At the DFT-PBEsol level, PtCu2 in Fd-3m shows a unit-cell volume of 298.8 Å³ and a number of atoms in the cell of 24.